DFT results

Crystal, Symmetry, Theory, Result
triclinic Zr2Te4O11Cl2, P-1, r2SCAN + spin-orbit coupling, magnitude of the valence-band spin splitting 0.00 meV; linear-in-k valence-band spin-splitting parameter 0.00 eV Å; spin-splitting energy ΔE (CB) 0.00 meV; spin-splitting coefficient α_CB 0.00 eV Å
C14H15BrClN3O3, P-1, r2SCAN + spin-orbit coupling, magnitude of the valence-band spin splitting 0.00 meV; linear-in-k valence-band spin-splitting parameter 0.00 eV Å; spin-splitting energy ΔE (CB) 0.00 meV; spin-splitting coefficient α_CB 0.00 eV Å
monoclinic Tl5LaS4, C2/m, r2SCAN + spin-orbit coupling, magnitude of the valence-band spin splitting 0.00 meV; linear-in-k valence-band spin-splitting parameter 0.00 eV Å; spin-splitting energy ΔE (CB) 0.00 meV; spin-splitting coefficient α_CB 0.00 eV Å
monoclinic Au(O2)Cl, C2/c, r2SCAN + spin-orbit coupling, magnitude of the valence-band spin splitting 0.00 meV; linear-in-k valence-band spin-splitting parameter 0.00 eV Å; spin-splitting energy ΔE (CB) 0.00 meV; spin-splitting coefficient α_CB 0.00 eV Å
monoclinic (NH4)2C4O4, C2/m, r2SCAN + spin-orbit coupling, magnitude of the valence-band spin splitting 0.00 meV; linear-in-k valence-band spin-splitting parameter 0.00 eV Å; spin-splitting energy ΔE (CB) 0.00 meV; spin-splitting coefficient α_CB 0.00 eV Å
monoclinic NaAl(SeO4)2, C2/m, r2SCAN + spin-orbit coupling, magnitude of the valence-band spin splitting 0.00 meV; linear-in-k valence-band spin-splitting parameter 0.00 eV Å; spin-splitting energy ΔE (CB) 0.00 meV; spin-splitting coefficient α_CB 0.00 eV Å
monoclinic Ba2Cd2P3, C2/m, r2SCAN + spin-orbit coupling, magnitude of the valence-band spin splitting 0.00 meV; linear-in-k valence-band spin-splitting parameter 0.00 eV Å; spin-splitting energy ΔE (CB) 0.00 meV; spin-splitting coefficient α_CB 0.00 eV Å
SiBr2Cl2, C2/c, r2SCAN + spin-orbit coupling, magnitude of the valence-band spin splitting 0.00 meV; linear-in-k valence-band spin-splitting parameter 0.00 eV Å; spin-splitting energy ΔE (CB) 0.00 meV; spin-splitting coefficient α_CB 0.00 eV Å
triclinic C15H15ClN2O3, P-1, r2SCAN + spin-orbit coupling, magnitude of the valence-band spin splitting 0.00 meV; linear-in-k valence-band spin-splitting parameter 0.00 eV Å; spin-splitting energy ΔE (CB) 0.00 meV; spin-splitting coefficient α_CB 0.00 eV Å
C3H6F3O3SSe2, P-1, r2SCAN + spin-orbit coupling, magnitude of the valence-band spin splitting 0.00 meV; linear-in-k valence-band spin-splitting parameter 0.00 eV Å; spin-splitting energy ΔE (CB) 0.00 meV; spin-splitting coefficient α_CB 0.00 eV Å
MgSiO3, Pbcn, r2SCAN + spin-orbit coupling, magnitude of the valence-band spin splitting 0.00 meV; linear-in-k valence-band spin-splitting parameter 0.00 eV Å; spin-splitting energy ΔE (CB) 0.00 meV; spin-splitting coefficient α_CB 0.00 eV Å
SrPt4As6, C2/c, r2SCAN + spin-orbit coupling, magnitude of the valence-band spin splitting 0.00 meV; linear-in-k valence-band spin-splitting parameter 0.00 eV Å; spin-splitting energy ΔE (CB) 0.00 meV; spin-splitting coefficient α_CB 0.00 eV Å
AgTeF5, Pnma, r2SCAN + spin-orbit coupling, magnitude of the valence-band spin splitting 0.00 meV; linear-in-k valence-band spin-splitting parameter 0.00 eV Å; spin-splitting energy ΔE (CB) 0.00 meV; spin-splitting coefficient α_CB 0.00 eV Å
triclinic C10H12O4, P-1, r2SCAN + spin-orbit coupling, magnitude of the valence-band spin splitting 0.00 meV; linear-in-k valence-band spin-splitting parameter 0.00 eV Å; spin-splitting energy ΔE (CB) 0.00 meV; spin-splitting coefficient α_CB 0.00 eV Å
rhombohedral RbK2Au3As2, R-3m, r2SCAN + spin-orbit coupling, magnitude of the valence-band spin splitting 0.00 meV; linear-in-k valence-band spin-splitting parameter 0.00 eV Å; spin-splitting energy ΔE (CB) 0.00 meV; spin-splitting coefficient α_CB 0.00 eV Å
C10H18N2O7, Pc, r2SCAN + spin-orbit coupling, magnitude of the valence-band spin splitting 1 meV; spin-splitting energy ΔE (CB) 0.00 meV